TaMgCaN₃ [P2₁/m] / DFT (r2SCAN) / conventional cell volume 142.4 Å³ / number of formula units Z 2 / volume per atom 11.87 Å³
Ni₂YbSi₂ [I4/mmm] / DFT (r2SCAN) / conventional cell volume (10 atoms) 146.6 Å³
InAg₂LaO₂Se₂ [P4mm] / DFT (PBEsol) / conventional cell volume (Z = 1) 146.9 Å³
Sc₂Sr₂O₅ [P4/mmm] / DFT (PBEsol) / conventional cell volume (Z = 1) 127.6 Å³
Si₂H₂O [Cm] / DFT (PBE) / conventional cell volume 172.7 Å³ / number of atoms in the cell 10
SnPdPt₂ [P4/mmm] / DFT (r2SCAN) / conventional cell volume 64.72 Å³ / number of formula units Z 1
Zr2AuSb3 [P-4m2] / r²SCAN+rVV10 / conventional cell volume 136.9 Å³ / number of formula units Z 1
antifluorite Rb2Se [Fm-3m] / DFT (PBEsol) / conventional cell volume (12 atoms) 502.1 Å³ / volume per atom 41.84 Å³
Ti₄SiC₂N₃ [R3m] / PET-OMat-S (machine-learned potential) / conventional cell volume (hexagonal axes) 287.1 Å³ / number of formula units Z 3 / volume per atom 9.569 Å³
carbon diselenide [Cmce] / rVV10 / conventional cell volume (Z = 4) 329.8 Å³ / volume per atom 27.48 Å³
SnCu₂LaSb [P4/nmm] / MACE-MPA-0 (machine-learned potential) / conventional cell volume 218.8 Å³ / number of formula units Z 2
Ni₂TaTe₂ [Pnma] / rVV10 / conventional cell volume 410.8 Å³ / number of formula units Z 4
In₈TeSSe₆ [Cm] / PBE+D3(BJ) / conventional cell volume (32 atoms) 950.4 Å³ / volume per atom 29.70 Å³
Al₂Nb₂ZrHf₃ [P6̄m2] / DFT (r2SCAN) / conventional cell volume 467.5 Å³ / number of formula units Z 3
fcc elemental ruthenium / DFT (PBE) / conventional cell volume 55.27 Å³ / number of atoms in the cell 4
PbAlHf₄ [I422] / PET-OMat-S (machine-learned potential) / conventional cell volume 260.4 Å³ / number of atoms in the cell 12 / volume per atom 21.70 Å³
platinum monogermanide [P6₃/mmc] / DFT (r2SCAN) / conventional cell volume 68.52 Å³ / number of formula units Z 2
GaInAsSb [R3m] / PBE+D3(BJ) / conventional cell volume (hexagonal axes) 346.6 Å³ / number of formula units Z 3
IrTeI [P2₁/m] / optB88-vdW / conventional cell volume (Z = 2) 170.5 Å³
Al₃AuSr [I4mm] / DFT (PBEsol) / conventional cell volume (Z = 2) 210.1 Å³
Ge₈SSe₇ [Pm] / rev-vdW-DF2 / conventional cell volume 370.3 Å³ / number of formula units Z 1 / volume per atom 23.14 Å³
BiB₂Se₆ [P1̄] / r²SCAN+rVV10 / conventional cell volume (Z = 2) 423.2 Å³
LaAcK₂S₄ [P2/m] / r²SCAN+D3(BJ) / conventional cell volume (Z = 1) 236.9 Å³ / volume per atom 29.62 Å³
Ba16Sn7SiS32 [P1] / r²SCAN+rVV10 / conventional cell volume 1594 Å³ / number of atoms in the cell 56
HfCaN₂ [Pmmn] / PET-OMat-S (machine-learned potential) / conventional cell volume (8 atoms) 127.3 Å³
PuNi2Ga [Pmma] / r²SCAN+rVV10 / conventional cell volume (Z = 2) 127.5 Å³
full-Heusler SnHfNi₂ [Fm3̄m] / DFT (PBE) / conventional cell volume (16 atoms) 248.5 Å³
YAgPo₂ [R3̄m] / r²SCANh / conventional cell volume (hexagonal axes) 376.6 Å³ / number of formula units Z 3
demicheleite-(Cl) (BiSCl) [Pnma] / BLYP (remark: it relaxed far from the starting structure) / conventional cell volume 440.8 Å³ / number of atoms in the cell 12
Ti₂MgCaO₆ [Imm2] / rigid-ion Morse (force field) / conventional cell volume 216.7 Å³ / number of formula units Z 2
cubic Na3Sb [Fm-3m] / r²SCAN+rVV10 / conventional cell volume (Z = 4) 409.6 Å³
Zn₆Cd₂SeS₅Te₂ [Cmm2] / Stillinger-Weber (force field) / conventional cell volume (32 atoms) 756.8 Å³